According to r2SCAN, the (21-34) surface of Y3AlO6 (space group R-3) has a surface χ (semilocal DFT) of 0.11 eV and a semilocal ionisation potential IP = E_vac − E_V of 5.39 eV.
At the r2SCAN+rVV10 level, the (1110) surface of CdZn4Se5 (space group I-4m2) shows a surface χ (semilocal DFT) of 4.33 eV and a semilocal ionisation potential IP = E_vac − E_V of 5.91 eV.
According to r2SCAN+rVV10, the (10-10) surface of La3Ga5ZrO14 (space group P321) (remark: from the mean of two faces 1.0 eV apart; a learned potential puts a cut that couldn't be used 0.23 J/m² lower) has a surface χ (semilocal DFT) of 2.98 eV and a semilocal ionisation potential IP = E_vac − E_V of 7.50 eV.
At the r2SCAN+rVV10 level, the (0001) face of Be3SrO4 (space group P-62c) (remark: from the mean of two faces 1.7 eV apart) shows a surface χ (semilocal DFT) of 0.84 eV and a semilocal ionisation potential IP = E_vac − E_V of 5.38 eV.
According to r2SCAN+rVV10, the (01-120) face of Ga4CdAs4S (space group R3m) has a surface χ (semilocal DFT) of 4.47 eV and a semilocal ionisation potential IP = E_vac − E_V of 5.22 eV.
According to r2SCAN+rVV10, the (110) face of ordered In0.5Ga0.5N (space group I-42d) has a surface χ (semilocal DFT) of 4.90 eV and a semilocal ionisation potential IP = E_vac − E_V of 5.67 eV.
At the r2SCAN level, the (11-20) face of MgPbO3 (space group R3c) shows a surface χ (semilocal DFT) of 6.10 eV and a semilocal ionisation potential IP = E_vac − E_V of 7.44 eV.
At the r2SCAN+rVV10 level, the (001) surface of LiC6O5N2H5 (space group P21/m) shows a surface χ (semilocal DFT) of 3.87 eV and a semilocal ionisation potential IP = E_vac − E_V of 6.62 eV.